Q: What does r2SCAN+U give for Ba2Co3F10 [C2/m]?
A: The shear modulus of elasticity is 30.3 GPa, the modulus of elasticity is 80.2 GPa, the Poisson's ratio is 0.32, the theoretical density is 5.17 g/cm3, the bulk modulus is 74.1 GPa and the A^U is 0.25.

Task: estimate the r2SCAN with hybrid band edges result for amorphous Hf0.8La0.2O1.9 on GaN (remark: a learned potential made the glass; this method failed a lab check: barrier for electrons).
Answer: conduction band offset ΔEc (positive if lower in GaN) 1.919 eV